At the MS-PBEl level, Hf$_2$GeN in P6$_3$/mmc shows a cell volume (Z = 2) of 120.6 Å³.

According to r2SCAN+rVV10, VTe$_2$ in P$\bar{1}$ has a cell volume (12 atoms) of 317.4 Å³.

At the r2SCAN+rVV10 level, Pd$_4$Zr$_3$Si$_4$ in Immm shows a cell volume of 352.4 Å³ and a number of atoms in the cell of 22.

At the DFT (PBE) level, Ni$_2$Co$_2$GeSi in P$\bar{6}$m2 shows a cell volume of 67.74 Å³ and a number of atoms in the cell of 6.

At the DFT (PBEsol) level, CuPd$_2$V in Fmmm (remark: doubtful: it relaxed to a cell whose proportions differ from the given one's by over 8%) shows a cell volume (16 atoms) of 214.7 Å³.

At the PBE+U level, FeDyO$_3$ in Pnma shows a cell volume of 230.6 Å³, a number of formula units Z of 4 and a volume per atom of 11.53 Å³.

At the r2SCAN meta-GGA level, PrMg2PdGe in I4/mmm shows a cell volume of 417.4 Å³ and a number of formula units Z of 4.

At the r2SCAN meta-GGA level, Ho2NiPt7 in I4/mmm shows a cell volume of 649.6 Å³ and a number of formula units Z of 4.

According to DFT-LDA, ScInSiGeO7 in P1 has a cell volume of 130.7 Å³ and a number of atoms in the cell of 11.

According to r2SCAN meta-GGA, Pm$_5$PrN$_6$ in C2/m has a cell volume (24 atoms) of 403.0 Å³.

At the r2SCAN+rVV10 level, La$_3$NTe in P6$_3$/mmc shows a cell volume of 252.8 Å³ and a number of formula units Z of 2.

According to DFT-LDA, MgGeAs$_2$ in I$\bar{4}$2d has a cell volume of 382.4 Å³, a number of atoms in the cell of 16 and a volume per atom of 23.90 Å³.